DFT results

crystal	space group	system	functional	formation energy [eV per atom]
Al₀.₅Rh₁.₅O₃	R3̄c, No. 167	statistically disordered mixed crystal	r2SCAN	-1.46
TlAgZn₇Be₇S₁₆	Cm, No. 8	-	r²SCANh	-0.95
Sc₅Hf₅Ge₆	Amm2, No. 38	-	r2SCAN	-0.81
Ag₃PS₄	Pmn2₁, No. 31	-	r²SCAN+rVV10	-0.25
Mg4Ag3Al	P4/mmm	-	r2SCAN	-0.14
Rb₂PdCr₂Te₄	P4₂/nnm, No. 134	-	r²SCAN+rVV10	-0.63
CaSbTe₂	P4/mmm, No. 123	-	r²SCAN+rVV10	-0.91
GaInSe2	R3m	-	PBEsol	-0.38